First-principles data

SrEu₂As₂O₈ (space group R3̄m, no. 166)
functional: r2SCAN+U
magnetic exchange stiffness (Aex): 0.11 pJ/m